First-principles data

Rb2UZrO6 (#123) by r²SCAN -> energy of formation -3.04 eV per atom
LiNbO3-type zinc metatitanate (#161) by r2SCAN+rVV10 -> density 5.27 g/cm³, energy above competing phases 25 meV/atom, cohesive energy 5.71 eV/atom [expt.: ZnTiO3 (R-3): density 5.16 g/cm³]
CoB2O3F2 (#8) by r2SCAN+rVV10 -> volume 9.6 Å³ per atom
tantalum arsenide (#109) by PET-OMAD-S (machine-learned potential) -> volume 17.1 Å³ per atom